First-principles data

According to r2SCAN+U+rVV10, MnPbAgBr$_{6}$ [P312] has a unit cell volume (Z = 1) of 266.1 Å³.
According to r2SCAN+U, MnCo$_{3}$O$_{4}$ [Cmmm] has a unit cell volume (Z = 2) of 159.5 Å³ and a volume per atom of 9.970 Å³.
According to MS-PBEl, TaW2Ga [P4/mmm] has a unit cell volume of 63.62 Å³ and a number of formula units Z of 1.
At the DFT-PBEsol level, AlGa$_{2}$P$_{2}$As [P3m1] shows a unit cell volume (6 atoms) of 126.1 Å³.
According to DFT-PBEsol, Sn$_{4}$CuPd$_{2}$ [R-3m] has a unit cell volume (hexagonal axes, 21 atoms) of 429.3 Å³ and a volume per atom of 20.44 Å³.
At the DFT-PBEsol level, Al3PAs2 [P3m1] shows a unit cell volume (Z = 1) of 132.1 Å³.
According to DFT-PBE, TaTi [P4/mmm] has a unit cell volume of 35.89 Å³ and a number of formula units Z of 1.
At the r2SCAN+U level, SrCoF6 [R-3m] shows a unit cell volume (hexagonal axes) of 291.6 Å³, a number of formula units Z of 3 and a volume per atom of 12.15 Å³.